formula & space group & functional & remark & result \\
\hline
sodalite-type Mg$_{4}$N$_{12}$P$_{6}$S & - & r2SCAN & - & net moment 0.00 μB per formula unit \\
SiP2O7 & P63/m & r2SCAN & - & total spin moment 0.00 μB/formula unit \\
Mn2GeBr6 & P-31c & revM06 & another spin order may be lower & net magnetic moment 10.00 μB/formula unit \\
rhombohedral BiFe$_{2}$O$_{6}$Ti & R3 & PBE & - & net moment 0.14 μB/formula unit \\
orthorhombic Co$_{9}$Cu & Amm2 & PBE & another spin order may be lower & total spin moment 14.56 μB/formula unit \\
tetragonal Al$_{4}$MnPd$_{5}$ & P4/mmm & r2SCAN & not the ground state & total spin moment per formula unit 4.46 μB \\
orthorhombic Ga$_{2}$Mg$_{4}$Sr & Cmmm & r2SCAN & - & total spin moment 0.00 μB per formula unit \\
MnGe2Te4 & R-3m & r2SCAN+U+rVV10 & - & magnetic moment per formula unit 0.00 μB \\
hexagonal SSb$_{3}$Zr$_{5}$ & P6$_{3}$/mcm & PBEsol & - & magnetic moment 0.00 μB per formula unit \\
tetragonal Cu$_{2}$Mn$_{2}$Te$_{6}$W & P$\bar{4}$2$_{1}$m & r2SCAN+rVV10 & - & total spin moment 0.00 μB/formula unit \\
tetragonal BF$_{6}$Lu & I$\bar{4}$ & r2SCAN & - & total spin moment 0.00 μB/formula unit \\
hexagonal InLa$_{3}$S$_{7}$Zn & P6$_{3}$ & r2SCAN+rVV10 & - & net magnetic moment 0.00 μB per formula unit \\
tetragonal Fe$_{6}$PdPt & P4/mmm & PBE & another spin order may be lower & net magnetic moment per formula unit 16.56 μB \\
trigonal Fe$_{8}$Ni$_{3}$Pt & P$\bar{3}$m1 & AM05 & another spin order may be lower & net magnetic moment 23.01 μB per formula unit \\
LuCo2Si2 & I4/mmm & r2SCAN & - & net moment 0.00 μB/formula unit \\
CaTaO2N & Cc & r2SCAN & - & magnetic moment 0.00 μB/formula unit \\
tetragonal CeCoGa$_{5}$ & P4/mmm & r2SCAN & - & total spin moment 0.00 μB per formula unit \\
orthorhombic BIr$_{2}$Sc$_{6}$ & Immm & r2SCAN & - & net moment 0.00 μB/formula unit \\
BeHgGeSiAs4 & I-4 & HSEsol & - & total magnetic moment per formula unit 0.00 μB \\
monoclinic C$_{2}$FeK$_{2}$O$_{6}$ & C2/m & r2SCAN+U & - & net moment per formula unit 0.00 μB \\
orthorhombic ClCrN$_{2}$Zr & F222 & vdW-DF-C09 & - & magnetic moment per formula unit 0.00 μB \\
Ag5InCl12 & P-1 & r2SCAN+rVV10 & - & net magnetic moment per formula unit 3.98 μB \\
K2Fe2O(C2O4)2Cl2·4H2O & Fdd2 & r2SCAN+U+rVV10 & - & magnetic moment 0.00 μB per formula unit \\
orthorhombic BaO$_{8}$Ru$_{2}$ & Fddd & r2SCAN & the magnetic order is undecided & net magnetic moment 2.00 μB/formula unit \\